Computed values

Compound; Space group; experiment; Theory; Result
HfTaV2Ge2; P4mm, No. 99; -; r²SCAN; "E above hull 16 meV per atom; E_coh 5.81 eV atom⁻¹; total DOS at the Fermi energy 0.40 per eV per atom; Sommerfeld parameter γ from the bare DOS at EF 5.64 mJ/(mol K²); ρ 10.64 g/cm³; formation energy E_f calculated with spin–orbit coupling (SOC) -0.572 eV atom⁻¹"
BaPdAgSn2; P4/nmm; -; r²SCAN; "E above hull 7 meV per atom; E_coh 3.70 eV atom⁻¹; total DOS at the Fermi energy 0.48 per eV per atom; Sommerfeld parameter γ from the bare DOS at EF 5.65 mJ/(mol K²); ρ 7.67 g/cm³; formation energy E_f calculated with spin–orbit coupling (SOC) -0.590 eV atom⁻¹"
Na3U2HfN6; C2/m, No. 12; -; r²SCAN; "E above hull 0.0 meV per atom; E_coh 5.40 eV atom⁻¹; total DOS at the Fermi energy 0.12 per eV per atom; Sommerfeld parameter γ from the bare DOS at EF 3.5 mJ/(mol K²); ρ 7.92 g/cm³; formation energy E_f calculated with spin–orbit coupling (SOC) -1.336 eV atom⁻¹"
Ni; I4/mmm; "Ni (Fm-3m): density 8.8 g/cm³; Ni (fcc, Fm-3m): cohesive energy 4.44 eV per atom, Sommerfeld coefficient 7.28 mJ/(mol K²) (specific heat)"; r²SCAN; "E above hull 90 meV per atom; E_coh 4.56 eV atom⁻¹; total DOS at the Fermi energy 1.02 per eV per atom; Sommerfeld parameter γ from the bare DOS at EF 2.40 mJ/(mol K²); ρ 9.18 g/cm³"